First-principles data

Within PET-OMat-S (machine-learned potential), Ga2In2P3As (space group R3m) is found to have a unit cell volume (hexagonal axes) of 585.2 Å³ and a number of formula units Z of 3. PbScO2F (space group P4mm) was studied in DFT-r2SCAN, where its unit cell volume equals 72.95 Å³, its number of atoms in the cell equals 5 and its volume per atom equals 14.59 Å³. Within r²SCAN+D3, sodium aluminum fluoride (Na3AlF6) (space group P21/c) is found to have a unit cell volume (20 atoms) of 226.6 Å³. Within DFT-PBEsol, indium gallium aluminum antimonide (InGaAlSb3) (space group P3m1) is found to have a unit cell volume (Z = 1) of 185.0 Å³. Within PET-OMat-S (machine-learned potential), Al3InB2Sb6 (space group P3m1) is found to have a unit cell volume of 323.8 Å³, a number of formula units Z of 1 and a volume per atom of 26.98 Å³. titanium indium carbide (Ti4InC3) (space group R-3m) was studied in DFT-r2SCAN, where its unit cell volume (hexagonal axes, 24 atoms) equals 301.7 Å³. Au2ZrAsP (space group Pmmn) was studied in r²SCAN+rVV10, where its unit cell volume (40 atoms) equals 709.2 Å³ and its volume per atom equals 17.73 Å³. Ag2InGaS4 (space group I-42m) was studied in DFT-r2SCAN, where its unit cell volume equals 367.4 Å³ and its number of formula units Z equals 2. Within DFT-PBEsol, intermetallic ZnAg (space group C2/m) is found to have a unit cell volume of 121.3 Å³ and a number of atoms in the cell of 8. Within r²SCAN+rVV10, CdSiP2 (space group I-42d) is found to have a unit cell volume of 336.8 Å³ and a number of atoms in the cell of 16. Within r²SCAN+rVV10, CdHgPCl2 (space group C2/m) is found to have a unit cell volume of 469.6 Å³ and a number of formula units Z of 4. Ba2B6O13H4 (space group P21) was studied in DFT-r2SCAN, where its unit cell volume (50 atoms) equals 496.5 Å³. Within DFT-PBEsol, Cd4Ba2P2SbAs (space group I4mm) is found to have a unit cell volume (20 atoms) of 600.8 Å³. Within GFN1-xTB (tight binding), Sn3GeSi2 (space group C222) is found to have a unit cell volume (Z = 4) of 666.9 Å³. intermetallic RhAg4 (space group I4/m) was studied in DFT-PBEsol, where its unit cell volume equals 159.5 Å³ and its number of formula units Z equals 2. intermetallic Zn7In6 (space group R-3m) was studied in DFT-r2SCAN, where its unit cell volume (hexagonal axes, Z = 3) equals 805.3 Å³ and its volume per atom equals 20.65 Å³. Within r²SCAN+rVV10, argyrodite Na6PS5I is found to have a unit cell volume (52 atoms) of 1461 Å³ and a volume per atom of 28.09 Å³. Fe7TlN2 (space group P4/mmm) was studied in PET-OMat-S (machine-learned potential), where its unit cell volume equals 114.8 Å³ and its number of atoms in the cell equals 10. Within DFT-PBE, face-centered cubic Ti is found to have a unit cell volume of 69.84 Å³, a number of atoms in the cell of 4 and a volume per atom of 17.46 Å³. Within SevenNet-l3i5 (machine-learned potential), Hf2AlNbN4 (space group I-4m2) is found to have a unit cell volume (Z = 2) of 175.7 Å³. Y3Sc2GaSe6 (space group Cm) was studied in DFT-PBEsol, where its unit cell volume (24 atoms) equals 531.6 Å³. Within DFT-r2SCAN, YCrB4 (space group Pbam) is found to have a unit cell volume (24 atoms) of 236.2 Å³. Within optB86b-vdW, DyVO4 (space group I41/amd) is found to have a unit cell volume (Z = 4) of 319.9 Å³. Within DFT-r2SCAN, Ca2Cu4SnGe3 (space group P-4m2) is found to have a unit cell volume of 181.5 Å³, a number of atoms in the cell of 10 and a volume per atom of 18.15 Å³. Within DFT-PBEsol, calcium cobalt iron germanide (CaCoFeGe2) (space group I-4m2) is found to have a unit cell volume (Z = 2) of 158.2 Å³. BaPdZnIn (space group R3m) was studied in PET-OMAD-S (machine-learned potential), where its unit cell volume (hexagonal axes, 12 atoms) equals 311.2 Å³ and its volume per atom equals 25.94 Å³. Within DFT-PBE, anatase TiO2 (space group I41/amd) is found to have a unit cell volume of 140.8 Å³ and a number of atoms in the cell of 12. lithium barium cadmium silicide (Li2BaCd2Si2) (space group C2/m) was studied in DFT-PBEsol, where its unit cell volume (Z = 2) equals 300.5 Å³ and its volume per atom equals 21.47 Å³. Within DFT-r2SCAN, intermetallic Ti2Al3Pt3 (space group Pmmn) is found to have a unit cell volume (16 atoms) of 244.0 Å³. Ge7C (space group Amm2) was studied in MACE-MPA-0 (machine-learned potential), where its unit cell volume (Z = 2) equals 323.0 Å³. Within DFT-r2SCAN, intermetallic Mn2NiCuAl2 (space group C2/m) is found to have a unit cell volume of 162.2 Å³ and a number of atoms in the cell of 12. BeWO4 (space group F-43m) was studied in DFT (LDA), where its unit cell volume equals 463.7 Å³ and its number of atoms in the cell equals 24.